With PBEsol+DMFT, we obtain for Sc2ZrCo3 (P4/mmm) an electronic specific-heat coefficient γ of 22.518 mJ/(mol K²).

With PBEsol+DMFT, we obtain for Pt<sub>2</sub>Mo (C2/m) an electronic specific-heat coefficient γ of 4.737 mJ/(mol K²).

With PBEsol+DMFT, we obtain for Co<sub>3</sub>IrRu<sub>2</sub>Ta<sub>2</sub> (C2/m) an electronic specific-heat coefficient γ of 24.520 mJ/(mol K²).

With PBEsol+DMFT, we obtain for NbTi<sub>2</sub>Si<sub>2</sub> (P4/mbm) an electronic specific-heat coefficient γ of 6.270 mJ/(mol K²).

With PBEsol+DMFT, we obtain for Ti<sub>6</sub>GeSb (Pm-3) an electronic specific-heat coefficient γ of 36.800 mJ/(mol K²).

With PBEsol+DMFT, we obtain for IrPd (Fddd) an electronic specific-heat coefficient γ of 5.116 mJ/(mol K²).

Calculations on ZnSn<sub>3</sub>Cu<sub>2</sub>O<sub>6</sub> (P4mm) (lattice fixed to that of Cd<sub>2</sub>Sn<sub>3</sub>ZnO<sub>6</sub>) with PBEsol+DMFT yield an electronic specific-heat coefficient γ of 14.27 mJ/(mol K²).

Calculations on Ir<sub>7</sub>Cr (Fm-3m) ((111) in-plane biaxial strain of +3%, no out-of-plane cell relaxation) with PBEsol+DMFT yield an electronic specific-heat coefficient γ of 41.480 mJ/(mol K²).

With PBEsol+DMFT, we obtain for the (101) facet of CoLaSb<sub>2</sub> (P4/nmm) (film thickness 4.0 Å) an electronic specific-heat coefficient γ of 13.668 mJ/(mol K²).

Calculations on Al<sub>3</sub>Co<sub>4</sub>Ti (I4/mmm) (at 9 gigapascals) with PBEsol+DMFT yield an electronic specific-heat coefficient γ of 23.832 mJ/(mol K²).

Calculations on V4W5 (I4/mmm) with PBEsol+DMFT yield an electronic specific-heat coefficient γ of 17.262 mJ/(mol K²).

With PBEsol+DMFT, we obtain for Ga<sub>2</sub>Co<sub>3</sub>Ge<sub>2</sub> (C2/m) an electronic specific-heat coefficient γ of 9.135 mJ/(mol K²).